Simulation summary

Task: estimate the DFT-r2SCAN result for LaZn3Si (space group I4mm, No. 107).
Answer: volume of the conventional unit cell (10 atoms) 187.4 Å³

Task: estimate the r2SCAN+U result for Ba4Mn3ZrO12 (space group R-3m, No. 166).
Answer: volume of the conventional unit cell (hexagonal axes) 804.6 Å³ and number of formula units Z 3

Q: What does optPBE-vdW give for AuAg (space group P21/m, No. 11)?
A: The volume of the conventional unit cell (4 atoms) is 72.60 Å³.

Task: estimate the PET-OMat-S (machine-learned potential) result for Cd2SSe (space group P4/nmm, No. 129).
Answer: volume of the conventional unit cell 178.7 Å³, number of formula units Z 2 and volume per atom 22.34 Å³

Q: What does DFT-r2SCAN give for Cr4GeS8 (space group I-4m2)?
A: The volume of the conventional unit cell (Z = 2) is 480.0 Å³.

Task: estimate the DFT-r2SCAN result for Zr2Pt2AlBi (space group I-42d, No. 122).
Answer: volume of the conventional unit cell 514.8 Å³ and number of formula units Z 4

Task: estimate the SevenNet-l3i5 (machine-learned potential) result for CaNiAl (space group Pbcm, No. 57).
Answer: volume of the conventional unit cell 231.1 Å³ and number of atoms in the cell 12

Task: estimate the DFT-r2SCAN result for Tb12CuAl3 (space group Im-3m).
Answer: volume of the conventional unit cell 849.6 Å³ and number of atoms in the cell 32

Q: What does MACE-MPA-0 (machine-learned potential) give for Al2GaBNP3 (space group Amm2)?
A: The volume of the conventional unit cell (Z = 2) is 252.4 Å³.

Q: What does rev-vdW-DF2 give for 6R-tantalum(IV) sulfide?
A: The volume of the conventional unit cell (hexagonal axes, Z = 6) is 345.8 Å³ and the volume per atom is 19.21 Å³.

Q: What does CHGNet 0.3.0 (machine-learned potential) give for nickel?
A: The volume of the conventional unit cell is 43.00 Å³ and the number of atoms in the cell is 4.

Task: estimate the revPBE+D3 result for Cs2Ba3(P2O7)2 (space group P212121, No. 19).
Answer: volume of the conventional unit cell 1666 Å³ and number of atoms in the cell 92

Q: What does DFT-r2SCAN give for ytterbium arsenate (space group I41/amd, No. 141)?
A: The volume of the conventional unit cell (24 atoms) is 305.3 Å³.

Task: estimate the DFT-PBEsol result for Zr3Cu4Ga2 (space group P-62m).
Answer: volume of the conventional unit cell (Z = 1) 140.5 Å³

Task: estimate the PET-MAD-S 1.6 (machine-learned potential) result for calcium tungsten oxide (space group I41/amd, No. 141).
Answer: volume of the conventional unit cell 361.9 Å³, number of atoms in the cell 24 and volume per atom 15.08 Å³

Q: What does EAM (force field) give for FePdNi (space group I4mm, No. 107)?
A: The volume of the conventional unit cell is 75.51 Å³ and the number of formula units Z is 2.